crystal & symmetry & case & method & remark & result \\
\hline
Li$_5$NCl$_2$ & R$\bar{3}$m & - & r²SCAN & - & one-dimensional rms displacement of Li atoms at 0 K 0.093 angstrom; one-dimensional rms displacement of N atoms at 0 K 0.061 angstrom; one-dimensional rms displacement of Cl atoms at 0 K 0.060 angstrom \\
strontium calcium magnesium oxide (SrCaMg$_4$O$_6$) & C2/m & biaxial ε$_∥$ = +0.5%, (001) plane & HSE06 & - & longest Ca–X distance (X = first-shell neighbor) 2.645 angstrom; strain component in the direction normal to (001) -0.271 % \\
AgZn$_3$ intermetallic & Cmcm & - & r²SCAN & - & worst-axis resistivity scaling figure of merit ρ$_0$ × λ 10.3 ×10⁻¹⁶ Ω m² \\
Mg$_4$SnTe$_2$Se$_3$ & Cm & - & HSE06 & - & E$_{form}$ -1.01 eV per atom \\
YScAl2N4 & P4mm & - & HSE06 & - & lowest optical-branch frequency at the BZ center (negative for an imaginary mode) -228.6 1/cm \\
CaAu$_2$Al$_3$ intermetallic & C2/m & - & r²SCAN & - & main component V$_{zz}$ of the EFG tensor at Ca 1.85 ×10²¹ V/m²; η$_Q$(Ca) 0.05; Ca quadrupolar coupling constant C$_Q$ (absolute value) 1.82 MHz; highest pure quadrupole resonance frequency of calcium 0.391 MHz \\
SrAu2O4 & I41/a & - & r²SCAN & - & bulk modulus K 109 GPa \\
NaLuPt$_6$Ag$_2$B$_2$ & Amm2 & - & r²SCAN & - & calculated energy band gap 0.00 eV \\
potassium lithium indium selenide (KLiIn$_2$Se$_4$) & I$\bar{4}$ & - & PBEsol+D3 & - & electron effective mass 0.23 mₑ \\
vanadium digermanide & P6$_2$22 & As at infinite dilution & r²SCAN & it replaces Ge & ΔH$_{sol}$ at saturation 0.64 eV; solute relaxation volume 1.1 Å³ per solute atom \\
KCuPO4 & Cmce & at 600 K & r²SCAN & - & cubic force at classical thermal amplitudes (% of harmonic) 22; percentage of the inverse lifetime of heat-carrying phonons due to four-phonon collisions 29; 100 × κ$_C$/(κ$_P$ + κ$_C$) 35 \\
4H-carborundum & - & nearest-neighbor $\mathrm{P_{C}}$–$\mathrm{Sc_{Si}}$ pair & HSE06 & - & E$_b$ for ($\mathrm{P_{C}}$-$\mathrm{Sc_{Si}}$) (q = +1) from $\mathrm{P_{C}}$ (q = +1) + $\mathrm{Sc_{Si}}$ (q = 0) (positive if bound) 0.43 eV; E$_b$ for ($\mathrm{P_{C}}$-$\mathrm{Sc_{Si}}$) (q = 0) from $\mathrm{P_{C}}$ (q = +1) + $\mathrm{Sc_{Si}}$ (q = -1) (positive if bound) 0.60 eV \\